Computed values

Calculations on VCuCl2F (#10) with HSEsol (remark: not the ground state) yield a magnetic moment per formula unit of 3.0 μB.

With r²SCAN, we obtain for intermetallic RuAl2 (#180) a magnetic moment per formula unit of 0.00 μB.

Calculations on the lithium iridium oxide Li3IrO4 (#65) with r²SCAN yield a magnetic moment per formula unit of 0.00 μB.

With r²SCAN, we obtain for the rubidium tin hydride Rb2SnH6 (#225) a magnetic moment per formula unit of 0.00 μB.

Calculations on OsAl (Pm-3m) with r2SCAN+rVV10 yield a magnetic moment per formula unit of 0.00 μB.

Calculations on the lithium copper manganese sulfide LiCuMnS2 (#10) with GGA-PBE yield a magnetic moment per formula unit of 0.00 μB.

With r2SCAN+rVV10, we obtain for TiVSe4 (P2/m) a magnetic moment per formula unit of 1.20 μB.

Calculations on the strontium iridium oxide SrIr2O7 (#74) with r²SCAN yield a magnetic moment per formula unit of 2.03 μB.

With DFT-LDA, we obtain for intermetallic CaMnBi2 (#129) (remark: not the ground state) a magnetic moment per formula unit of 3.36 μB.

Calculations on the potassium indium telluride KInTe2 (#122) with r2SCAN+rVV10 yield a magnetic moment per formula unit of 0.00 μB.

With r2SCAN+rVV10, we obtain for the calcium aluminum selenide CaAl2Se4 (#40) a magnetic moment per formula unit of 0.00 μB.

With r2SCAN+rVV10, we obtain for CuAgAsP3 (#2) a magnetic moment per formula unit of 0.00 μB.

Calculations on the lithium osmium oxide Li2OsO4 (#109) with r²SCAN yield a magnetic moment per formula unit of 0.00 μB.

With HSE03, we obtain for MnTaSe2Te2 (P-6m2) (remark: not the ground state) a magnetic moment per formula unit of 3.64 μB.

Calculations on the rubidium copper antimonide RbCu6Sb2 (#166) with r²SCAN yield a magnetic moment per formula unit of 0.00 μB.

Calculations on intermetallic ScTiRuRh (#99) with r²SCAN yield a magnetic moment per formula unit of 0.00 μB.